According to r2SCAN, Ti4Mn3Al intermetallic (space group P4/mmm) has a magnetic Curie temperature of 606 K, a T_MF of 1020 K and a Weiss temperature of 1010 K.